inverse perovskite Ba3PbO | r²SCAN+rVV10 | E_above_hull: 0.0 meV atom⁻¹ | E_coh: 4.17 eV atom⁻¹ | total DOS at the Fermi energy: 0.02 per eV per atom | bare linear specific-heat coefficient γ_b: 0.25 mJ/(mol K²) | volumetric mass density: 6.50 g/cm^3 | spin-orbit-corrected formation energy per atom: -1.656 eV atom⁻¹
Nb6RhZn in I4/mmm, tetragonal | r²SCAN | E_above_hull: 97 meV atom⁻¹ | E_coh: 5.80 eV atom⁻¹ | total DOS at the Fermi energy: 0.72 per eV per atom | bare linear specific-heat coefficient γ_b: 13.52 mJ/(mol K²) | volumetric mass density: 8.84 g/cm^3
Mn2Al13 in P-1, triclinic | r²SCAN | E_above_hull: 62 meV atom⁻¹ | E_coh: 3.61 eV atom⁻¹ | total DOS at the Fermi energy: 0.37 per eV per atom | bare linear specific-heat coefficient γ_b: 13.1 mJ/(mol K²) | volumetric mass density: 3.27 g/cm^3
Ga6Sn in P4/nbm, tetragonal | r²SCAN | E_above_hull: 115 meV atom⁻¹ | E_coh: 2.78 eV atom⁻¹ | total DOS at the Fermi energy: 0.34 per eV per atom | bare linear specific-heat coefficient γ_b: 5.53 mJ/(mol K²) | volumetric mass density: 6.48 g/cm^3 | spin-orbit-corrected formation energy per atom: 0.117 eV atom⁻¹
Hf2PtP in P21/m | r²SCAN | E_above_hull: 106 meV atom⁻¹ | E_coh: 6.67 eV atom⁻¹ | total DOS at the Fermi energy: 0.33 per eV per atom | bare linear specific-heat coefficient γ_b: 3.08 mJ/(mol K²) | volumetric mass density: 13.6 g/cm^3 | spin-orbit-corrected formation energy per atom: -1.225 eV atom⁻¹
HfNb3Co8 in R3m, rhombohedral | r²SCAN | E_above_hull: 42 meV atom⁻¹ | E_coh: 5.40 eV atom⁻¹ | total DOS at the Fermi energy: 0.70 per eV per atom | bare linear specific-heat coefficient γ_b: 19.9 mJ/(mol K²) | volumetric mass density: 9.78 g/cm^3 | spin-orbit-corrected formation energy per atom: -0.109 eV atom⁻¹
Nb5PdPt4 in P4/mmm, tetragonal | r²SCAN | E_above_hull: 16 meV atom⁻¹ | E_coh: 6.53 eV atom⁻¹ | total DOS at the Fermi energy: 0.60 per eV per atom | bare linear specific-heat coefficient γ_b: 14.1 mJ/(mol K²) | volumetric mass density: 13.9 g/cm^3 | spin-orbit-corrected formation energy per atom: -0.623 eV atom⁻¹
Sc4PdAu2Ga in R-3m, rhombohedral | r²SCAN | E_above_hull: 10 meV atom⁻¹ | E_coh: 4.55 eV atom⁻¹ | total DOS at the Fermi energy: 0.61 per eV per atom | bare linear specific-heat coefficient γ_b: 11.44 mJ/(mol K²) | volumetric mass density: 8.24 g/cm^3 | spin-orbit-corrected formation energy per atom: -0.837 eV atom⁻¹
Pd3PtIn in P-1, triclinic | r²SCAN | E_above_hull: 15 meV atom⁻¹ | E_coh: 4.47 eV atom⁻¹ | total DOS at the Fermi energy: 0.48 per eV per atom | bare linear specific-heat coefficient γ_b: 5.70 mJ/(mol K²) | volumetric mass density: 13.21 g/cm^3 | spin-orbit-corrected formation energy per atom: -0.386 eV atom⁻¹
TiPd8 in I4/mmm | r²SCAN | E_above_hull: 0.0 meV atom⁻¹ | E_coh: 4.52 eV atom⁻¹ | total DOS at the Fermi energy: 0.90 per eV per atom | bare linear specific-heat coefficient γ_b: 18.99 mJ/(mol K²) | volumetric mass density: 11.19 g/cm^3
HgVBr3 in P-1, triclinic | r²SCAN+U+rVV10 | E_above_hull: 169 meV atom⁻¹ | total DOS at the Fermi energy: 0.25 per eV per atom | bare linear specific-heat coefficient γ_b: 2.95 mJ/(mol K²) | volumetric mass density: 5.17 g/cm^3 | spin-orbit-corrected formation energy per atom: -0.734 eV atom⁻¹
lanthanum diselenide (LaSe2) in P4/nmm, tetragonal | r²SCAN+rVV10 | E_above_hull: 35 meV atom⁻¹ | E_coh: 5.22 eV atom⁻¹ | total DOS at the Fermi energy: 0.15 per eV per atom | bare linear specific-heat coefficient γ_b: 1.08 mJ/(mol K²) | volumetric mass density: 6.43 g/cm^3
YNi4Pt in F-43m, cubic | r²SCAN | E_above_hull: 99 meV atom⁻¹ | E_coh: 5.11 eV atom⁻¹ | total DOS at the Fermi energy: 1.02 per eV per atom | bare linear specific-heat coefficient γ_b: 14.46 mJ/(mol K²) | volumetric mass density: 10.61 g/cm^3 | spin-orbit-corrected formation energy per atom: -0.367 eV atom⁻¹
Cu2SiTe4 in I-42m, tetragonal | r²SCAN+rVV10 | E_above_hull: 48 meV atom⁻¹ | E_coh: 3.35 eV atom⁻¹ | total DOS at the Fermi energy: 0.59 per eV per atom | bare linear specific-heat coefficient γ_b: 9.66 mJ/(mol K²) | volumetric mass density: 5.85 g/cm^3 | spin-orbit-corrected formation energy per atom: -0.051 eV atom⁻¹
SrNi2Pt3 in P6/mmm | r²SCAN | E_above_hull: 23 meV atom⁻¹ | E_coh: 5.20 eV atom⁻¹ | total DOS at the Fermi energy: 0.59 per eV per atom | bare linear specific-heat coefficient γ_b: 8.34 mJ/(mol K²) | volumetric mass density: 12.94 g/cm^3 | spin-orbit-corrected formation energy per atom: -0.493 eV atom⁻¹
LaYPdZn in Amm2, orthorhombic | r²SCAN | E_above_hull: 57 meV atom⁻¹ | E_coh: 3.97 eV atom⁻¹ | total DOS at the Fermi energy: 0.99 per eV per atom | bare linear specific-heat coefficient γ_b: 9.36 mJ/(mol K²) | volumetric mass density: 6.69 g/cm^3